Computed values

With rev-vdW-DF2, we obtain for Ag₅Pd₃ (Cmmm, No. 65) a formation enthalpy of -0.05 eV per atom. Calculations on FeLa₂C (Immm, No. 71) with r2SCAN+rVV10 yield a C-site Vzz of -1.68 ×10²¹ V/m² and a quadrupole asymmetry parameter for carbon of 0.14. With r²SCAN, we obtain for TaMgN₂ (P4/mmm, No. 123) a ρ × λ (worst axis) of 11.6 ×10⁻¹⁶ Ω m². Calculations on AlYbLiF₆ (P3̄1c, No. 163) with r²SCAN yield a fluorine 2p occupation number per atom of 5.4 and an occupied F 2p band centre relative to the VBM of -9.32 eV.